Computed values

Calculations on V$_2$CoCuO$_7$ [P1, #1] with r2SCAN+U yield a 2p orbital population per O atom (occupied states) of 4.9 and a centroid of the occupied O 2p PDOS (E$_{VBM}$ = 0) of -3.42 eV.
With r2SCAN+rVV10, we obtain for Fr$_2$SiP$_2$ [Ibam, #72] a 3p orbital population per Si atom (occupied states) of 2.5, a 3p orbital population per P atom (occupied states) of 4.2 and a centroid of the occupied P 3p PDOS (E$_{VBM}$ = 0) of -2.22 eV.
With DFT-r2SCAN, we obtain for Al$_3$AgSr$_3$ [C2/m, #12] a 4d orbital population per Ag atom (occupied states) of 9.8, a band center ε_4d − E$_F$ of occupied Ag states of -5.00 eV, a 3p orbital population per Al atom (occupied states) of 2.9 and a band center ε_3p − E$_F$ of occupied Al states of -1.52 eV.
Calculations on Ba3B6O11(OH)2 [Pc] with DFT-r2SCAN yield a 5p orbital population per Ba atom (occupied states) of 5.9, a centroid of the occupied Ba 5p PDOS (E$_{VBM}$ = 0) of -10.54 eV, a 1s orbital population per H atom (occupied states) of 0.4, a centroid of the occupied H 1s PDOS (E$_{VBM}$ = 0) of -6.24 eV, a 2p orbital population per B atom (occupied states) of 1.1 and a centroid of the occupied B 2p PDOS (E$_{VBM}$ = 0) of -5.25 eV.
With DFT-r2SCAN, we obtain for In$_3$CoSc$_4$ [P4/mmm, #123] a 3d orbital population per Sc atom (occupied states) of 1.9, a band center ε_3d − E$_F$ of occupied Sc states of -1.66 eV, a 3d orbital population per Co atom (occupied states) of 7.8, a band center ε_3d − E$_F$ of occupied Co states of -2.29 eV, a 5s orbital population per In atom (occupied states) of 1.2 and a band center ε_5s − E$_F$ of occupied In states of -5.98 eV.
Calculations on Zn$_2$La$_4$O [I4/mmm, #139] with DFT-r2SCAN yield a 5d orbital population per La atom (occupied states) of 2.3, a band center ε_5d − E$_F$ of occupied La states of -1.54 eV, a 4f orbital population per La atom (occupied states) of 0.1, a band center ε_4f − E$_F$ of occupied La states of -1.82 eV, a 3d orbital population per Zn atom (occupied states) of 9.9 and a band center ε_3d − E$_F$ of occupied Zn states of -7.25 eV.
With DFT-r2SCAN, we obtain for Tl3B3Se10 [P-1] a 6s orbital population per Tl atom (occupied states) of 1.9, a centroid of the occupied Tl 6s PDOS (E$_{VBM}$ = 0) of -4.66 eV, a 6p orbital population per Tl atom (occupied states) of 0.9, a 2p orbital population per B atom (occupied states) of 2.4, a 4p orbital population per Se atom (occupied states) of 4.2 and a centroid of the occupied Se 4p PDOS (E$_{VBM}$ = 0) of -2.90 eV.
With r2SCAN+rVV10, we obtain for Sm$_2$LaRb$_3$S$_6$ [C2/m, #12] a 4p orbital population per Rb atom (occupied states) of 6.0, a centroid of the occupied Rb 4p PDOS (E$_{VBM}$ = 0) of -9.90 eV, a 5d orbital population per La atom (occupied states) of 1.7, a 4f orbital population per La atom (occupied states) of 0.2, a centroid of the occupied La 4f PDOS (E$_{VBM}$ = 0) of -0.69 eV and a 5d orbital population per Sm atom (occupied states) of 1.8.
Calculations on Ag2InTeSe4 [I-4m2] with DFT-r2SCAN yield a 4d orbital population per Ag atom (occupied states) of 9.8, a band center ε_4d − E$_F$ of occupied Ag states of -3.91 eV, a 5s orbital population per In atom (occupied states) of 1.2, a band center ε_5s − E$_F$ of occupied In states of -5.64 eV, a 5p orbital population per In atom (occupied states) of 1.5 and a 5s orbital population per Te atom (occupied states) of 1.9.
With r2SCAN+U, we obtain for ZnCoSi2O6 [C2/c] a 2p orbital population per O atom (occupied states) of 5.2 and a centroid of the occupied O 2p PDOS (E$_{VBM}$ = 0) of -3.58 eV.
With r2SCAN+rVV10, we obtain for InBa$_2$AsSe$_5$ [Cmc2$_1$, #36] a 5p orbital population per Ba atom (occupied states) of 6.0, a centroid of the occupied Ba 5p PDOS (E$_{VBM}$ = 0) of -12.37 eV, a 5s orbital population per In atom (occupied states) of 1.0, a centroid of the occupied In 5s PDOS (E$_{VBM}$ = 0) of -5.90 eV, a 5p orbital population per In atom (occupied states) of 1.6 and a 4s orbital population per As atom (occupied states) of 1.9.
With r2SCAN+U, we obtain for CoGeAsO$_6$ [C2/c, #15] a 3d orbital population per Co atom (occupied states) of 6.8, a centroid of the occupied Co 3d PDOS (E$_{VBM}$ = 0) of -4.90 eV, a 4s orbital population per Ge atom (occupied states) of 0.6, a centroid of the occupied Ge 4s PDOS (E$_{VBM}$ = 0) of -7.86 eV, a 4p orbital population per Ge atom (occupied states) of 0.9 and a centroid of the occupied Ge 4p PDOS (E$_{VBM}$ = 0) of -4.84 eV.
Calculations on CaGaO2Br [C2/m] with DFT-r2SCAN yield a 4p orbital population per Br atom (occupied states) of 5.7 and a centroid of the occupied Br 4p PDOS (E$_{VBM}$ = 0) of -1.31 eV.
With r2SCAN+rVV10, we obtain for TeClF$_3$ [P4$_1$, #76] a 2p orbital population per F atom (occupied states) of 5.6 and a centroid of the occupied F 2p PDOS (E$_{VBM}$ = 0) of -3.60 eV.
With DFT-r2SCAN, we obtain for Cr$_2$ScRbO$_8$ [C2/m, #12] a 4p orbital population per Rb atom (occupied states) of 6.0, a centroid of the occupied Rb 4p PDOS (E$_{VBM}$ = 0) of -7.97 eV, a 3d orbital population per Sc atom (occupied states) of 1.1, a centroid of the occupied Sc 3d PDOS (E$_{VBM}$ = 0) of -2.74 eV, a 3d orbital population per Cr atom (occupied states) of 3.9 and a centroid of the occupied Cr 3d PDOS (E$_{VBM}$ = 0) of -3.59 eV.
With r2SCAN+rVV10, we obtain for K2YUTe4 [P2/m] a 3p orbital population per K atom (occupied states) of 6.0, a centroid of the occupied K 3p PDOS (E$_{VBM}$ = 0) of -14.94 eV, a 4d orbital population per Y atom (occupied states) of 1.8, a 6d orbital population per U atom (occupied states) of 2.0, a 5f orbital population per U atom (occupied states) of 3.2 and a centroid of the occupied U 5f PDOS (E$_{VBM}$ = 0) of -0.22 eV.